formula & space group & case & method & remark & result \\
\hline
beta-CoSn3 & - & - & r2SCAN & - & elastic stiffness constant C11 147 GPa; elastic stiffness constant C12 29.2 GPa; elastic stiffness constant C44 42.0 GPa; elastic stiffness constant C66 46.6 GPa \\
AgNbO3 & Cmcm & - & r2SCAN & - & Ag 4d electron count per atom (filled states) 9.9; DOS-weighted average of E − E_VBM over occupied Ag 4d states -1.43 eV; Nb 4d electron count per atom (filled states) 2.5; DOS-weighted average of E − E_VBM over occupied Nb 4d states -4.64 eV; O 2p electron count per atom (filled states) 4.9; DOS-weighted average of E − E_VBM over occupied O 2p states -3.21 eV \\
Na2BeGeSb2 & P3m1 & - & PET-OMAD-S (machine-learned potential) & - & atomic volume 25.2 Å3/atom \\
Ni4Al & Imma & - & MACE-MPA-0 (machine-learned potential) & - & atomic volume 11.3 Å3/atom \\
CuAuGa2O4 & P-6m2 & - & r2SCAN & - & density 8.40 g/cm³; decomposition energy ΔE_d (compound minus competing phases) 77 meV atom⁻¹; E_coh per atom 4.46 eV/atom \\
TlAgCu2F8 & I422 & - & r²SCAN+U & - & Cu quadrupolar coupling magnitude 88.6 MHz; highest-frequency Cu NQR line 44.3 MHz; EFG tensor eigenvalue V_zz for F 9.80 ×10²¹ V/m²; η_Q(F) 0.71 \\
BaSrPtAu & P3m1 & - & r2SCAN & - & imaginary part of the dielectric constant due to interband transitions at 3 eV 6.1; imaginary part of the dielectric constant due to interband transitions at 5 eV 5.6 \\
InSbSe4 & P2/m & - & r²SCAN+rVV10 & - & bulk elastic modulus 33 GPa \\
rock salt GdAs & - & - & r²SCAN+rVV10 & - & elastic stiffness constant C11 195 GPa; elastic stiffness constant C12 22.9 GPa; elastic stiffness constant C44 41.5 GPa \\
Bi2MgTe4 & R-3m & - & the RPA on parting layers (on PBEsol's orbitals, with r²SCAN+rVV10's spacing and relaxation) & - & E_exf (RPA) 17.0 meV Å⁻² \\
La2Cu3AuGa4 & P-4m2 & - & r2SCAN & - & small-sphere absorption in water over the 400–700 nm range 24 μm²/μm³; small-sphere absorption in water over the 700–1350 nm range 5.5 μm²/μm³ \\
BaNi2Al3 & Cmcm & (310) face, non-spin-polarized & r2SCAN & - & surface formation energy 1.16 J m⁻² \\
Ac4AuS7 & C2/m & - & r²SCAN+rVV10 & - & spectral reflectance R(λ) at 450 nm 23 %; spectral reflectance R(λ) at 550 nm 21 %; spectral reflectance R(λ) at 633 nm 18 %; spectral reflectance R(λ) at 650 nm 18 % \\
trigonal Pr2O3 (0001)/orthorhombic Ta3N5 (001) heterojunction & - & - & r²SCAN+rVV10 with HSE06 band edges & 4f levels left out & valence-band offset (Pr2O3 minus Ta3N5) -1.09 eV; conduction-band offset (Pr2O3 minus Ta3N5) 1.87 eV \\
Cu3SnTe4 & I-42m & - & r²SCAN+rVV10 & - & enthalpy of formation -0.16 eV/atom \\
Ba2AgAu3Sn4 & P-4m2 & - & r2SCAN & - & shortest Au–Sn bond length 2.76 Å; shortest Ag–Sn bond length 2.81 Å; shortest Ba–Sn bond length 3.66 Å \\